formula  space group  case  functional  result
Co6Ni4Pd3Cu11  I4/mmm  double counting: fixed, bands: pbesol, kelvin: 600  PBEsol+DMFT at 600 K with a fixed double counting  smaller of the magnetic-ion shares of the valence and conduction band edge states in DMFT, taken as 0 when no gap exists or a wide band sets it 0.00 %
TlCoTiS3  P21/m  -  HSE06 hybrid DFT  calculated VBM–CBM gap 1.04 eV